DFT results

| formula | space group | theory | remark | result |
|---|---|---|---|---|
| monoclinic InSe | C2/m | PET-MAD-S 1.6+D3(BJ) (machine-learned potential) | - | volume of the unit cell (Z = 4) 215.8 Å³ |
| HfHg | P4/mmm | DFT (r2SCAN) | - | volume of the unit cell (8 atoms) 173.7 Å³ |
| MnNi3Pt | I4mm, no. 107 | MACE-MPA-0 (machine-learned potential) | not the ground state | volume of the unit cell 124.7 Å³; number of formula units Z 2 |
| Heusler YPd2Sn | - | DFT (r2SCAN) | - | volume of the unit cell 307.8 Å³; number of formula units Z 4 |
| LuNi2Cd | Fm-3m, no. 225 | DFT (r2SCAN) | - | volume of the unit cell (16 atoms) 255.8 Å³ |
| AgBSe2 | I-42d, no. 122 | DFT (PBEsol) | - | volume of the unit cell 298.0 Å³; number of formula units Z 4 |
| SbSiSe4 | P-1, no. 2 | r2SCAN+rVV10 | - | volume of the unit cell (72 atoms) 2097 Å³; volume per atom 29.12 Å³ |
| BaSrLa2Au4Sn4 | C2/m, no. 12 | DFT (PBEsol) | - | volume of the unit cell 651.2 Å³; number of atoms in the cell 24 |
| W2CSi | P-6m2, no. 187 | DFT (PBEsol) | - | volume of the unit cell 49.64 Å³; number of formula units Z 1 |
| CuAlTe2 | I-42d | DFT (LDA) | - | volume of the unit cell (16 atoms) 420.5 Å³ |
| Mn2Al3Si3O11(OH)3 | P2_1/m, no. 11 | r2SCAN+D4 | - | volume of the unit cell (Z = 2) 450.5 Å³ |
| MgSb2TiS6 | R3, no. 146 | DFT (PBE) | - | volume of the unit cell (hexagonal axes, 30 atoms) 681.9 Å³; volume per atom 22.73 Å³ |
| Sc2AlP3 | P-6m2, no. 187 | DFT (LDA) | - | volume of the unit cell (6 atoms) 104.3 Å³; volume per atom 17.38 Å³ |
| Gd5Pb3C | P-6c2, no. 188 | PBE+U | - | volume of the unit cell 491.6 Å³; number of atoms in the cell 18 |
| Ti2VMoC4 | R3m, no. 160 | DFT (PBEsol) | - | volume of the unit cell (hexagonal axes) 231.5 Å³; number of formula units Z 3; volume per atom 9.644 Å³ |
| Ca5Se4Te | I4/m, no. 87 | PET-MAD-S 1.6 (machine-learned potential) | - | volume of the unit cell 549.7 Å³; number of atoms in the cell 20 |
| AlP | P42/mnm | DFT (r2SCAN) | - | volume of the unit cell (8 atoms) 172.0 Å³ |
| Sn3Te4 | Pm-3m, no. 221 | hybrid DFT (HSE06) | - | volume of the unit cell (7 atoms) 228.8 Å³; volume per atom 32.68 Å³ |
| NbVN2 | P-6m2, no. 187 | MACE-MPA-0 (machine-learned potential) | - | volume of the unit cell (Z = 1) 39.46 Å³; volume per atom 9.865 Å³ |
| HfPt2Se3S2Te | Cm | optB88-vdW | - | volume of the unit cell (Z = 2) 426.6 Å³ |
| potassium fluoroberyllate (K2BeF4) | I-4, no. 82 | hybrid DFT (HSE06) | - | volume of the unit cell (Z = 2) 261.7 Å³ |
| RaSrPd2O6 | P3m1, no. 156 | PBEsol0 | - | volume of the unit cell 145.6 Å³; number of formula units Z 1 |
| SrMgNi(PO4)2 | P-1, no. 2 | r2SCAN+U | - | volume of the unit cell 303.7 Å³; number of atoms in the cell 26 |
| GaInAsSb | P3m1 | PET-MAD-S 1.6 (machine-learned potential) | - | volume of the unit cell 114.7 Å³; number of formula units Z 1 |